Computed values

* Y2OS (P4/nmm): r2SCAN plasmonic quality −ε1/ε2 at 633 nm 0.42, sunlight absorbed by an opaque piece 51 %, daylight through a 10 nm film 55 %, width of hyperbolic range 0.00 eV, mean interband ε2 from 800 to 2500 nm 28